Within r2SCAN, lanthanum niobium oxide (LaNb3O6) (space group P-62m, no. 189) is found to have a cell volume V (Z = 1) of 136.2 Å³. Within MS-B86bl, Ga2Al2AsSb3 (space group R3m, no. 160) is found to have a unit cell volume (hexagonal axes, 24 atoms) of 675.3 Å³. Within PBE, Sc2O3 (space group R3m) is found to have a unit cell volume (hexagonal axes) of 188.3 Å³ and a number of formula units Z of 3. KLaRu2O6 (space group P4/mmm) was studied in MACE-MPA-0 (machine-learned potential), where its conventional cell volume equals 127.5 Å³ and its number of atoms in the cell equals 10. sodium nickel iron fluoride (NaNiFeF7) (space group Imma, no. 74) was studied in r2SCAN+U, where its volume of the conventional unit cell equals 548.8 Å³, its number of formula units Z equals 4 and its volume per atom equals 13.72 Å³. Ca2AuZn3 (space group R-3m) was studied in PET-MAD-S 1.6 (machine-learned potential), where its cell volume (hexagonal axes, 18 atoms) equals 357.7 Å³. Within SevenNet-0 (machine-learned potential), Ti3C2V (space group P63/mmc, no. 194) is found to have a unit cell volume (Z = 2) of 152.1 Å³ and a volume per atom of 12.67 Å³. Within PBEsol, SnS (tin monosulfide) (space group P63mc, no. 186) is found to have a volume of the unit cell of 118.2 Å³ and a number of formula units Z of 2. scandium gallium nitride (ScGaN2) (space group R3m, no. 160) was studied in HSE06, where its volume of the unit cell (hexagonal axes) equals 308.8 Å³ and its number of formula units Z equals 6. potassium mercury chloride (KHgCl3) (space group Pm-3m, no. 221) was studied in r2SCAN, where its cell volume V (5 atoms) equals 146.2 Å³. Within r2SCAN, Li2TiN2 (space group P-3m1) is found to have a unit-cell volume (Z = 1) of 43.75 Å³. Within SevenNet-0 (machine-learned potential), the Gd-Ni-Ga compound GdNiGa (space group P-62m, no. 189) is found to have a unit cell volume of 164.7 Å³ and a number of atoms in the cell of 9. the Ba-Sr-Mg compound BaSr2Mg3 (space group P4/mmm, no. 123) was studied in r2SCAN, where its unit cell volume equals 231.2 Å³ and its number of formula units Z equals 1. indium gallium aluminum antimonide (InGa2Al2Sb5) (space group Imm2, no. 44) was studied in PET-OMAD-S (machine-learned potential), where its conventional cell volume (20 atoms) equals 597.5 Å³. Within MACE-MPA-0 (machine-learned potential), CaSO4 (calcium sulfate) (space group F-43m, no. 216) is found to have a unit-cell volume (24 atoms) of 616.9 Å³. tungsten ruthenium silicide (WRu3Si2) (space group P4/mmm, no. 123) was studied in HISS, where its volume of the conventional unit cell equals 76.49 Å³ and its number of atoms in the cell equals 6. molybdenum tin oxide (Mo6Sn2O) (space group P-3m1, no. 164) was studied in r2SCAN, where its volume of the conventional unit cell equals 139.6 Å³, its number of atoms in the cell equals 9 and its volume per atom equals 15.51 Å³. SrCa(CO3)2 (space group Pmc21) was studied in r2SCAN, where its unit cell volume equals 246.2 Å³ and its number of formula units Z equals 2. Ba2TaSbO6 (space group R3, no. 146) was studied in r2SCAN, where its unit cell volume (hexagonal axes, Z = 3) equals 485.4 Å³. Within r2SCAN, SrCaScRuO6 (space group P21) is found to have a cell volume V (20 atoms) of 245.2 Å³. ordered ZnS0.6Se0.4 (space group R3m, no. 160) was studied in PET-OMat-S (machine-learned potential), where its unit cell volume (hexagonal axes, 30 atoms) equals 646.2 Å³. Ca2Pd2CoNiP4 (space group C222, no. 21) was studied in r2SCAN+rVV10, where its cell volume (20 atoms) equals 305.7 Å³. Within PBE, Cu4GeSiO8 (space group I-4, no. 82) is found to have a unit cell volume of 336.6 Å³ and a number of atoms in the cell of 28. strontium hafnium zirconium oxide (Sr2HfZrO6) (space group P4mm, no. 99) was studied in SevenNet-0 (machine-learned potential), where its unit cell volume equals 145.6 Å³ and its number of atoms in the cell equals 10. Within r2SCAN, AlSiTe (space group R-3m, no. 166) is found to have a cell volume V (hexagonal axes) of 503.5 Å³ and a number of atoms in the cell of 18. Within HSE06, the Ta-V-Cr-Rh compound TaV3CrRh (space group Pm, no. 6) is found to have a unit cell volume of 81.75 Å³, a number of formula units Z of 1 and a volume per atom of 13.63 Å³. SrSbI (space group P4/nmm, no. 129) was studied in r2SCAN+rVV10, where its conventional cell volume equals 201.4 Å³, its number of formula units Z equals 2 and its volume per atom equals 33.57 Å³. lead hafnium titanium oxide (Pb2HfTiO6) (space group I4mm, no. 107) was studied in HSE06, where its volume of the conventional unit cell equals 267.6 Å³, its number of formula units Z equals 2 and its volume per atom equals 13.38 Å³. Within CHGNet 0.3.0 (machine-learned potential), NaPF6 (sodium hexafluorophosphate) (space group Fm-3m, no. 225) is found to have a unit cell volume of 490.6 Å³, a number of atoms in the cell of 32 and a volume per atom of 15.33 Å³. TaNb2IrNi2 (space group I4/mmm) was studied in HISS, where its cell volume V (24 atoms) equals 348.9 Å³. Within PET-OMAD-S (machine-learned potential), Ga5Al2As4Bi3 (space group R3m, no. 160) is found to have a volume of the conventional unit cell (hexagonal axes, Z = 3) of 1108 Å³. Li2Sc3Cr3O6(CO3)4 (space group P-1) was studied in HSE06, where its unit-cell volume (Z = 1) equals 313.2 Å³ and its volume per atom equals 10.44 Å³.